Calculated properties

compound	symmetry	case	functional	surface electron affinity [eV]
tetragonal hafnium titanium platinum antimonide HfTi2Pt4Sb4 (101) surface	I-42m, no. 121	Sb termination above Pt, from the bulk band edges	DFT-HSE06	3.60